Computed values

crystal; space group; case; functional; remark; result
amorphous Zr63Zn37 oxide; -; -; r2SCAN+rVV10; a learned potential made the glass; "electronic dielectric constant ε_el 4.56; static dielectric constant 21.5"
Ba2AgGa; R3m; -; SevenNet-l3i5 (machine-learned potential); -; heat of formation -0.31 eV/atom
LiAgBr2; P3m1; -; r2SCAN+rVV10; -; volume 27.0 A^3/atom
Ba3SeF3; R-3; -; r2SCAN+rVV10; -; "first-order pressure coefficient of the electronic gap -16.7 meV/GPa; calculated V(dE_g/dV) 0.69 eV; calculated direct band gap deformation potential ∂E_g,dir/∂ln V 0.69 eV; bulk modulus −V(∂P/∂V) 41.4 GPa"
Au2AgGa; P4/mmm; -; DFT-r2SCAN; -; "spectral reflectance R(λ) at 450 nm 66 %; spectral reflectance R(λ) at 550 nm 70 %; spectral reflectance R(λ) at 633 nm 72 %; spectral reflectance R(λ) at 650 nm 72 %"
CdAlSbSe; R3m; -; r2SCAN+SOC; The undoped crystal's own electrons and holes change the coefficient by 10 μV/K or more up to 10¹⁸ per cm³ at 900 K, and the second set's often at heavier doping and lower temperature too. Those values hang on the gap, and on giving electrons and holes the same relaxation time. r2SCAN usually makes a gap too narrow. HSE06 gives these bands a gap of 1.06 eV; "intrinsic a-axis conductivity normalised by the relaxation time τ at 600 K 0.0018 ×10¹⁸ per Ω m s; intrinsic a-axis conductivity normalised by the relaxation time τ at 900 K 0.037 ×10¹⁸ per Ω m s; relaxation-time-normalized electrical conductivity of the undoped crystal parallel to the c axis at 600 K 0.0017 ×10¹⁸ per Ω m s; relaxation-time-normalized electrical conductivity of the undoped crystal parallel to the c axis at 900 K 0.035 ×10¹⁸ per Ω m s"
BaSrAu2As2; Pnnm; (211) surface; r2SCAN+rVV10; -; surface ionisation energy 3.26 eV
Cs3ThPu2Se6; C2/m; -; r2SCAN+rVV10; -; "Th 6d contribution to N(E_F) in states per eV per Th atom 0.42; Th 5f contribution to N(E_F) in states per eV per Th atom 0.12; Pu 6d contribution to N(E_F) in states per eV per Pu atom 0.23; Pu 5f contribution to N(E_F) in states per eV per Pu atom 3.76; Se 4p contribution to N(E_F) in states per eV per Se atom 0.035"
tetragonal CsO2; I4/mmm; -; PBE+D3; -; calculated electronic band gap 0.00 eV
Ir2Si; P-62m; -; DFT-PBEsol; without LO-TO splitting; ω_max(Γ) 450 cm^-1
Sr3In2Sn2; Immm; -; DFT-HSE06; -; calculated electronic band gap 0.00 eV
C15H14BrNO; P1; -; r2SCAN+rVV10; -; "mean C Bader volume 10.2 Å^3; mean H Bader volume 6.4 Å^3; mean O Bader volume 14.1 Å^3; mean N Bader volume 16.8 Å^3; mean Br Bader volume 37.7 Å^3"